DFT results

Within DFT (PBEsol), FrGe$_2$F$_5$ [I4/mmm] is found to have a conventional cell volume (16 atoms) of 277.7 Å³ and a volume per atom of 17.36 Å³.
Ba$_4$TiN$_4$ [P$\bar{1}$] was studied in DFT (r2SCAN), where its conventional cell volume (18 atoms) equals 381.8 Å³ and its volume per atom equals 21.21 Å³.
Within DFT (PBEsol), Nd2CuO4-type La$_2$PdO$_4$ is found to have a conventional cell volume (14 atoms) of 203.5 Å³.
Sc$_3$CoAl$_3$Ge$_2$ [P$\bar{6}$2m] was studied in DFT (PBEsol), where its conventional cell volume equals 148.4 Å³, its number of atoms in the cell equals 9 and its volume per atom equals 16.49 Å³.
Within DFT (LDA), Ti$_5$Si [Cmmm] (remark: doubtful: it relaxed to a cell whose proportions differ from the given one's by over 8%) is found to have a conventional cell volume (Z = 2) of 181.6 Å³ and a volume per atom of 15.13 Å³.
Au$_2$CdSiSe$_2$Te$_2$ [Fmm2] was studied in r2SCAN50, where its conventional cell volume (32 atoms) equals 869.9 Å³.
Within GFN1-xTB (tight binding), SnBi$_4$Te$_7$ [P$\bar{3}$m1] is found to have a conventional cell volume (Z = 1) of 353.4 Å³.
HgAs$_2$O$_6$ [P$\bar{3}$1m] was studied in DFT (r2SCAN), where its conventional cell volume equals 103.5 Å³, its number of atoms in the cell equals 9 and its volume per atom equals 11.50 Å³.